CPTi3 (Cmcm)
functional: r2SCAN
remark: metallic, and in good metals electrons carry most of the heat
Pugh ratio (K/G): 1.50
longitudinal wave velocity: 8.58 km/s
S-wave velocity V_S: 5.10 km/s
v_m: 5.64 km/s
Debye temperature T_D: 714 K
minimum phonon thermal conductivity: 1.9 W/(m·K)